Computed values

We ran r2SCAN with spin–orbit coupling on Ga4 Mg1 Yb1 (P-6m2) (remark: The undoped crystal's own electrons and holes change the coefficient by 10 μV/K or more up to 10²¹ per cm³ at 300 K, up to 10²¹ at 600 K and up to 10²¹ at 900 K, and the second set's often at heavier doping and lower temperature too. Those values, of which some even have their sign reversed, hang on the overlap, and on giving electrons and holes the same relaxation time. r2SCAN can close a real gap. HSE06 gives these bands no gap) and found that its Seebeck coefficient S (undoped, DOS scattering, 300 K) is -40 μV K⁻¹, its Seebeck coefficient S (undoped, DOS scattering, 600 K) is -74 μV K⁻¹ and its Seebeck coefficient S (undoped, DOS scattering, 900 K) is -83 μV K⁻¹.
When Pt2 Sb1 Te1 (R3m) is calculated with r2SCAN+rVV10, the dNN(Pt–Sb) is 2.59 Å and the dNN(Pt–Te) is 2.61 Å.
When amorphous SiO2 is calculated with r2SCAN+rVV10 (remark: a learned potential made the glass), the ε∞ is 2.16 and the εs is 3.87.
When Ge2 O6 Pd1 (P42/mnm) is calculated with hybrid DFT (HSE06), the calculated energy band gap is 2.69 eV.
We ran DFT (r2SCAN) on Ga1 La4 Ru1 (C2/c) and found that its calculated energy band gap is 0.00 eV.
We ran DFT-PBEsol on Ag2 Al1 Pd2 (I4/mmm) and found that its elastic modulus C33 is 177.2 GPa, its elastic modulus C44 is 71.99 GPa, its Poisson's ratio νH in the Hill approximation is 0.345, its longitudinal wave velocity of the polycrystalline aggregate is 4.643 km/s, its transverse wave speed cT in a polycrystalline solid is 2.256 km/s and its θD^el is 305.1 K.
We ran SevenNet-0 (machine-learned potential) on Al1 As3 Ga7 N5 (P3m1) ((0001) biaxial strain, ε∥ = -4.5%, ε⊥ = 0) and found that its lowest ω_opt(Γ) (< 0 if imaginary) is 47.26 1/cm.
When a (0001)-oriented As7 Hg7 Mo1 P6 surface (R3) is calculated with r2SCAN+rVV10, the γ_surf is 0.24 J m⁻².
We ran r2SCAN+U on Br12 Cs3 Pu4 (Im-3) and found that its magnitude of ms(Pu) with SOC is 5.25 μB and its total spin magnetization with SOC is 22.46 μB per formula unit.
When B2 Cr1 W1 (I-4m2) is calculated with DFT (r2SCAN), the N_5d(EF) of W in states/(eV·W atom) is 0.33, the N_3d(EF) of Cr in states/(eV·Cr atom) is 0.62 and the N_2p(EF) of B in states/(eV·B atom) is 0.057.
We ran r2SCAN with HSE06 band edges on a Ba-site vacancy in podlesnoite (BaCa2(CO3)2F2) (Δμ at the growth limit of lowest defect ΔHf) (remark: further charges may be stable) and found that its defect formation energy of the -1 charge state for EF at the valence band edge is 4.79 eV and its defect formation energy of the -2 charge state for EF at the valence band edge is 7.01 eV.
When O7 Sn2 Ta2 (Fd-3m) is calculated with DFT (r2SCAN) (remark: has imaginary modes), the optical permittivity ε_opt is 7.07, the refraction index is 2.66, the birefringence magnitude is 0.000, the R (below Eg) is 0.206, the clamped-ion polarisability is 24.0 Å³ per formula unit and the ωLO,max is 657 1/cm.